| Crystal | Space group | System | Functional | Remark | Result |
|---|---|---|---|---|---|
| C14H24N6Rb2 | P-1 | - | r2SCAN+rVV10 | - | formation energy from the elements -0.14 eV atom⁻¹ |
| Ag3La2 | I4/mmm | - | r2SCAN meta-GGA | - | average QTAIM charge of La 1.34 e; average QTAIM charge of Ag -0.89 e |
| beta-Mn-type Ag2Pd3S | - | (111) slab | r2SCAN meta-GGA | - | γ_surf 0.94 J/m^2 |
| AuSiAs | C2 | - | HSE06 + spin-orbit coupling | - | σ/τ (undoped, 600 K) 0.0049 ×10¹⁸ per Ω m s; σ/τ (undoped, 900 K) 0.14 ×10¹⁸ per Ω m s |
| PaScLi2Se4 | P2/m | - | r2SCAN meta-GGA | - | net magnetic moment μ 0.00 μ_B/atom |
| C6H5K2NaO7 | P-1 | substitutional Cl impurity at the O site, 2i, frac. coords. 0.41 0.09 0.2, atomic μ fixed by the host's decomposition phases | r2SCAN+rVV10 with HSE06 band edges | - | defect formation energy of the +1 charge state for EF at the valence band edge -0.09 eV; defect formation energy of the 0 charge state for EF at the valence band edge 2.90 eV; defect formation energy of the -1 charge state for EF at the valence band edge 7.00 eV |
| Cu6AgZn12 | R-3 | - | r2SCAN meta-GGA | - | R at λ = 450 nm 70 %; R at λ = 550 nm 70 %; R at λ = 633 nm 71 %; R at λ = 650 nm 71 % |
| MnZnF6 | R-3 | - | GW (G0W0@r2SCAN) | - | computed lowest direct bandgap 5.48 eV; bandgap calculated with spin–orbit coupling (SOC) 5.49 eV; VBM splitting between the two spin channels 0.92 eV; energy separation between the spin-up and spin-down conduction band minima 0.48 eV; VBM quasiparticle weight Z 0.72; Z factor at the conduction band edge 0.72 |
| Nb5Ir | Cmmm | - | r2SCAN meta-GGA | - | average volume per atom 17.2 Å³/atom |
| ZnFeIr2 | Fm-3m | - | HSE06 hybrid DFT | - | computed band gap Eg 0.00 eV |
| scheelite-structured BaWO4(101) covered by W(110) | - | - | r2SCAN+rVV10 with HSE06 band edges | - | n-type Schottky barrier 1.86 eV |
| BaFeP2O7 | P21/c | - | HSE06 hybrid DFT | - | computed band gap Eg 4.24 eV |
| Al5Co2Ta | I4/mmm | - | SCAN+rVV10 | doubtful: it includes the strain energy of another functional's geometry | formation energy from the elements -0.49 eV atom⁻¹ |
| K3Sc3HfS8 | R-3m | - | r2SCAN meta-GGA | - | formation energy relative to the convex hull 1 meV/atom; atomisation energy per atom 4.99 eV atom⁻¹; mass density 3.14 g/cm3; spin-orbit-corrected formation energy per atom -2.015 eV atom⁻¹ |
| ZrZnNa2Se4 | Cm | - | r2SCAN+rVV10 | - | shear modulus of elasticity 11 GPa; modulus of elasticity 30 GPa |
| Tl3PS4 | Pnma | - | r2SCAN+rVV10 | - | Tl phonon band center 44 1/cm; P phonon band center 394 1/cm; S phonon band center 218 1/cm |
| NaCs2AsBr2Cl4 | I4/mmm | - | r2SCAN meta-GGA | doubtful: the cell and its end members may not have kept one structure | ΔH_mix relative to Cs2NaAsBr6 (Fm-3m) and Cs2NaAsCl6 (Fm-3m) 5.784 meV/atom |
| CrGeSbO6 | P42nm | - | r2SCAN+U | - | average volume per atom 10.3 Å³/atom |
| Al2Cr2V3 | R-3m | - | DFT (PBEsol) | - | electronic DOS in a window of about ±0.4 eV centered on the Fermi energy 0.982 states/eV per atom; spin polarisation near the Fermi level 6.93 %; largest local magnetic moment (spin contribution) 1.052 Bohr magnetons |
| monolayer WSe2 on Al(100) | - | - | r2SCAN+rVV10 | - | energy per unit area to separate the interface into unrelaxed slabs 0.376 J/m^2; out-of-plane spacing between the 2D layer and the electrode 3.35 Å; contact work function 4.372 eV; vacuum level shift on adding the 2D layer -0.029 eV |
| BiY3O6 | R-3 | - | r2SCAN meta-GGA | - | κL along a at room temperature (BTE, r2SCAN) 3.08 W/(m·K); κL along b at room temperature (r2SCAN, phonon BTE) 3.08 W/(m·K); c-axis κ_lat at room temperature from first-principles Boltzmann transport (r²SCAN) 3.34 W/(m·K); phonon mean-free-path at a normalised accumulated thermal conductivity of 0.5 at room temperature (Peierls–Boltzmann equation, r²SCAN) 22.4 nm; lattice contribution to the thermal conductivity at room temperature (directional average, single isotope per element, r2SCAN + BTE) 3.16 W/(m·K); Γ_4ph/Γ_total of heat-carrying phonons at room temperature (r2SCAN, BTE) 10.0 % |
| fluorite-structured SrF2(111) covered by TiN(001) | - | - | r2SCAN+rVV10 | - | vertical distance across the interface 2.12 Å |
| Ga12CuMg3 | P4/mmm | - | r2SCAN meta-GGA | - | volume-normalized absorption cross section of a small nanosphere in water (400–700 nm) 4.1 μm²/μm³; volume-normalized absorption cross section of a small nanosphere in water (700–1350 nm) 0.82 μm²/μm³ |
| Zn2PdZr | Pmmn | - | r2SCAN meta-GGA | - | K0 125 GPa |